Simulation summary

Formula	Symmetry	Case	Method	Remark	Result
FrAu3	C2/m	-	r2SCAN meta-GGA	-	calculated band gap with SOC 0.00 eV
VNi6Pt	P-6m2	-	r2SCAN meta-GGA	-	T_C 232 K; magnetic transition temperature from mean-field theory (MFT) 297 K; Curie–Weiss θ 297 K
AlMo4Te4Se4	F-43m	-	r2SCAN meta-GGA	-	EFG tensor eigenvalue V_zz for Al 0.23 ×10²¹ V/m²; quadrupole asymmetry parameter for aluminum 0.31; Al quadrupolar coupling constant C_Q (absolute value) 0.812 MHz; highest-frequency Al NQR line 0.239 MHz; EFG tensor eigenvalue V_zz for Mo -2.64 ×10²¹ V/m²; quadrupole asymmetry parameter for molybdenum 0.61
Ba2AlNbO6	R-3m	-	r2SCAN meta-GGA	-	E_hull 37 meV per atom; cohesive energy of the solid 6.31 eV per atom; crystallographic density D_x 6.06 g/cc
RbMnP2O7	P21/c	-	r²SCAN+U	-	V/N 13.7 Å³/atom
rhombohedral LaOF	R-3m	magnesium substitutional on lanthanum	r²SCAN with HSE06 band edges	further charges may be stable	unpaired-electron count n_unp at a net charge of 0 1; unpaired-electron count n_unp at a net charge of -1 0.00
2H-MoTe2	P63/mmc	-	r²SCAN+rVV10	-	barrier height for layer gliding 3.79 meV/Å^2; interlayer sliding barrier (at the harder gap if there are two) 3.79 meV/Å^2
Hf3Pd2Zn	P4mm	-	r2SCAN meta-GGA	-	V/N 18.0 Å³/atom